First-principles data

alpha-niobium(IV) oxide by HSE06 -> calculated smallest direct gap 1.594 eV
BeLi2Se4Sn in I-4 by SCAN0 -> calculated smallest direct gap 3.692 eV